Simulation summary

AgYGe2 in P4/mmm | r2SCAN meta-GGA | absolute value of eQV_zz/h at the germanium nucleus: 68.6 MHz | Ge NQR frequency ν_NQR (highest line): 11.1 MHz
HgCdTe2 in R3m | HSE06 hybrid DFT | computed Eg^dir: 0.59 eV | computed E_gap with SO coupling: 0.29 eV | computed smallest direct gap including spin–orbit coupling (SOC): 0.29 eV
amorphous aluminum hafnium oxynitride (Al0.86Hf0.14O1.028N0.361) | r2SCAN meta-GGA (remark: a learned potential made the glass) | static dielectric constant: 10.950
Cs3H2F in Immm, (001) biaxial strain, ε = +0.75% | DFT (PBEsol) | volume: 29.1 Å³/atom
In2AlAs3 in P63mc, Cd substituting for In (site 1 of 2), 1 in 16 | DFT-LDA (remark: doubtful) | M_tot per cell: 0.000 μ_B | maximum site-projected spin moment: 0.000 μ_B
Zn2Hg2MgSe5 in I-4m2 | r2SCAN meta-GGA | CBM effective mass: 0.08 m0
cubic Cs2NaAlF6 in Fm-3m, +1% biaxial strain in the (001) plane | DFT (PBEsol) (remark: without LO-TO splitting) | highest-frequency Γ mode without LO–TO splitting: 522 cm^-1
Ti3InN3 in P4/mmm, ISPIN = 1 | r2SCAN meta-GGA | ρ: 5.50 g cm⁻³ | atomisation energy per atom: 5.86 eV per atom | DOS at EF: 0.369 per eV per atom
U3K3GeS8 in R-3m | r2SCAN+rVV10 | average Bader charge of K: 0.82 e | average Bader charge of U: 2.04 e | average Bader charge of Ge: 0.91 e | average Bader charge of S: -1.18 e
Zr6ON in R32 | r2SCAN meta-GGA | TCR at room temperature: 0.38 % per K | specific electrical resistance at 77 K: 21 μΩ·cm | 8 nm wire resistivity at room temperature along the best of three axes: 180 μΩ·cm | current-weighted average electron MFP ⟨ℓ⟩ at room temperature: 2.1 nm | Drude lifetime τD at room temperature: 8.3 fs | electronic heat conductivity λe at room temperature by the Wiedemann–Franz–Lorenz law: 4.8 W/m-K
C16H14CoN4O2S2 in P-1 | r2SCAN+rVV10 | Pugh ratio (K/G): 2.49 | compressional wave velocity: 3.61 km/s | transverse speed of sound: 1.85 km/s | Debye sound velocity vD: 2.07 km/s | Debye characteristic temperature: 280 K | glass limit of κ_lat: 0.84 W/m-K
olivine-type SnMg2S4, Mg on the Sn site, at the allowed chemical potentials that minimize its formation energy | r2SCAN with HSE06 band edges (remark: further charges may be stable) | ΔEf(q = +3) with the Fermi energy at the VBM: 0.30 eV | ΔEf(q = +2) with the Fermi energy at the VBM: 0.35 eV | ΔEf(q = +1) with the Fermi energy at the VBM: 1.75 eV | ΔEf(q = 0) with the Fermi energy at the VBM: 2.56 eV | ΔEf(q = -1) with the Fermi energy at the VBM: 3.55 eV | ΔEf(q = -2) with the Fermi energy at the VBM: 4.92 eV
InZn2AgTe4 in I-42m, hole transport | r2SCAN with spin–orbit coupling (remark: The undoped crystal's own electrons and holes change the coefficient by 10 μV/K or more up to 10¹⁸ per cm³ at 900 K, and the second set's often at heavier doping and lower temperature too. Those values hang on the gap, and on giving electrons and holes the same relaxation time. r2SCAN usually makes a gap too narrow. HSE06 gives these bands a gap of 1.28 eV) | absolute Seebeck coefficient S(T = 300 K) at doping level N = 1e+18 cm⁻³: 420 μV/K | absolute Seebeck coefficient S(T = 300 K) at doping level N = 1e+19 cm⁻³: 244 μV/K | absolute Seebeck coefficient S(T = 300 K) at doping level N = 1e+20 cm⁻³: 107 μV/K | absolute Seebeck coefficient S(T = 300 K) at doping level N = 1e+21 cm⁻³: 31 μV/K
Sn3Rh9Lu3Si2 in P-62m | r2SCAN meta-GGA | ε2^inter(3 eV): 11 | ε2^inter(5 eV): 9.9
Al4CoSc2Ge2 in I4/mmm, Cu at the Ge position, on 1 of 8 sublattice sites | r2SCAN meta-GGA | energy of substitution: 1.08 eV
Ta2AuSe6 in C2/m | r2SCAN+rVV10 (remark: metallic, and in good metals electrons carry most of the heat) | Pugh ratio (K/G): 1.98 | compressional wave velocity: 2.83 km/s | transverse speed of sound: 1.56 km/s | Debye sound velocity vD: 1.74 km/s | Debye characteristic temperature: 182 K | glass limit of κ_lat: 0.41 W/m-K
CaMnF6 in R-3m, on the lattice of SrMnF6 | DFT (PBEsol) | lowest zone-center optical phonon frequency (negative if imaginary): -103.6 cm^-1
L10 PdCo | DFT (PBEsol) | volume: 12.7 Å³/atom
orthorhombic GaScSr2O5, vacant Sr site | DD-RSH-CAM | transition level ε(0/-1) measured from the VBM: 1.61 eV | transition level ε(0/-1) measured down from the CBM: 4.39 eV | transition level ε(-1/-2) measured from the VBM: 1.65 eV | transition level ε(-1/-2) measured down from the CBM: 4.34 eV
TiScSbO6 in P-31c, Ti on the Sc site | r2SCAN with HSE06 band edges | transition level ε(+1/0) measured from the VBM: 3.48 eV | transition level ε(+1/0) measured down from the CBM: 0.95 eV | transition level ε(0/-1) measured from the VBM: 3.93 eV | transition level ε(0/-1) measured down from the CBM: 0.51 eV
CuBO2 in I-42d | r2SCAN with spin–orbit coupling (remark: The undoped crystal's own electrons and holes change the coefficient by 10 μV/K or more up to 10¹⁹ per cm³ at 900 K, and the second set's often at heavier doping and lower temperature too. Those values, of which some even have their sign reversed, hang on the gap, and on giving electrons and holes the same relaxation time. r2SCAN usually makes a gap too narrow. HSE06 gives these bands a gap of 2.85 eV; The holes are so heavy that they may hop rather than move in bands, which the calculation assumes) | intrinsic a-axis thermopower at 900 K: -553 μV/K | Seebeck tensor component Scc at 900 K without doping: -576 μV/K
Pt(100) (Fm-3m)/SnO(001) (P4/nmm) stack | r2SCAN+rVV10 | shortest interatomic distance across the interface: 2.76 Å | interface dipole barrier: 1.55 eV
Na2C6O6S2Cl4·2H2O in P21/c | r2SCAN+rVV10 | b-axis hole mass mh,b: 1.1 m0 | c-axis hole effective mass: 1.3 m0
Co3AgAl4 in P4/mmm, at 3 GPa | HSE12s (remark: doubtful: the k-mesh, or the interpolation on it, may be too coarse) | density of states N(E) averaged over approximately EF ± 0.2 eV: 0.237 states/eV per atom